compound & space group & functional & remark & direct optical absorption onset E$_{onset}$ at 1 μm⁻¹ [eV] & calculated onset energy in excess of the band gap E$_g$ [eV] & direct optical absorption onset E$_{onset}$ at 10 μm⁻¹ [eV] & direct contribution to the absorption coefficient at 589 nm [per μm] & theoretical maximum power conversion efficiency of a 0.5 μm thick solar cell from direct absorption [%] \\
\hline
Sr$_2$HoSbO$_6$ & P2$_1$/c & r2SCAN shifted to the HSE06 gap & 4f levels left out & 6.10 & 0.39 & 6.50 & 0.00 & 0.0 \\
NaBa$_4$B$_{10}$O$_{18}$BrF$_2$ & P2$_1$/c & r2SCAN shifted to the HSE06 gap & - & 6.47 & 0.19 & 7.74 & 0.00 & 0.0 \\
AgCoF$_3$ & C2/m & r2SCAN+U shifted to the HSE06 gap & - & 3.63 & 0.86 & 4.96 & 0.00 & 1.3 \\
AlAs$_3$O$_9$ & Cc & r2SCAN shifted to the HSE06 gap & - & 5.47 & 0.53 & 6.03 & 0.00 & 0.0 \\
CsRbFeBr$_4$ & P-1 & r2SCAN+U+rVV10 shifted to the HSE06 gap & - & 3.80 & 0.23 & 4.89 & 0.00 & 0.3 \\
C$_{12}$H$_{10}$N$_6$ & P-1 & r2SCAN+rVV10 shifted to the HSE06 gap & - & 2.94 & 0.11 & 3.47 & 0.00 & 5.0 \\
SrPdF$_6$ & R-3m & r2SCAN shifted to the HSE06 gap & - & 4.52 & 0.29 & 5.82 & 0.00 & 0.0 \\
C$_{18}$H$_{26}$K$_2$N$_2$O$_4$S$_4$ & P-1 & r2SCAN+rVV10 shifted to the HSE06 gap & - & 3.88 & 0.03 & 4.49 & 0.00 & 0.1 \\